First-principles data

Crystal	Space group	Theory	Result
Cu1 Hf1 K1 S1 Se2	Cmcm, No. 63	r²SCAN shifted to the HSE06 gap	calculated onset above band gap 0.08 eV; onset of direct absorption at 10 per μm 2.56 eV; direct absorption at 589 nm 4.7 per μm; efficiency of an ideal solar cell 0.5 μm thick by direct absorption 30.5 %
Ag3 F8 In1	P1, No. 1	r²SCAN shifted to the HSE06 gap	calculated onset above band gap 0.05 eV; onset of direct absorption at 10 per μm 0.95 eV; efficiency of an ideal solar cell 0.5 μm thick by direct absorption 26.9 %
As1 I1 Se2 Sr4	P2/m, No. 10	r²SCAN+rVV10 shifted to the HSE06 gap	calculated onset above band gap 0.37 eV; onset of direct absorption at 10 per μm 2.71 eV; direct absorption at 589 nm 3.5 per μm; efficiency of an ideal solar cell 0.5 μm thick by direct absorption 23.7 %
Ni1 O7 P2	C2, No. 5	r²SCAN+U shifted to the HSE06 gap	calculated onset above band gap 0.02 eV; onset of direct absorption at 10 per μm 1.44 eV; direct absorption at 589 nm 37 per μm; efficiency of an ideal solar cell 0.5 μm thick by direct absorption 32.9 %